{"formula": "NaAcN2H2", "sg": "C2/m", "xc": "r2SCAN meta-GGA", "volume per atom [Å3/atom]": 13.5}